First-principles data

crystal, symmetry, theory, calculated bandgap [eV]
CsAuH4, C2/c, HSE06, 4.77
cubic CsPbCl₃, -, HSE06, 2.65